## RhPdLiF6 (P-31c)
DFT-r2SCAN results
ΔE to next VB (same spin): 0.00 eV

## V2Co2BaO8 (R-3)
r²SCAN+U results
ΔE to next VB (same spin): 0.34 eV

## KMnCO7P (P2_1)
r²SCAN+U results
ΔE to next VB (same spin): 0.06 eV

## ZnCuP2O7 (C2)
DFT-r2SCAN results
ΔE to next VB (same spin): 0.23 eV

## Np2O2S (P-3m1)
DFT-r2SCAN results
ΔE to next VB (same spin): 0.00 eV

## Np2LiRb2Se6 (C2/m)
r²SCAN+rVV10 results
ΔE to next VB (same spin): 0.13 eV

## Ti4BiS8 (C2)
DFT-r2SCAN results
ΔE to next VB (same spin): 0.10 eV

## TaRhGaO6 (P4_2nm)
DFT-r2SCAN results
ΔE to next VB (same spin): 0.00 eV